crystal, symmetry, case, functional, remark, lattice thermal conductivity within one 100 nm grain (a) [W/(m K)], lattice thermal conductivity within one 100 nm grain (b) [W/(m K)], lattice thermal conductivity within one 100 nm grain (c) [W/(m K)]
Zr2FePtBi2, I-42d, at 300 K, r2SCAN, -, 4.1, 4.1, 3.8
As₂Te₅, "C2/m, #12", at a temperature of 600 K, r²SCAN+rVV10, "metallic, and in good metals electrons carry most of the heat; the lattice part leaves out scattering by electrons, so may be too high", 0.36, 1.2, 0.36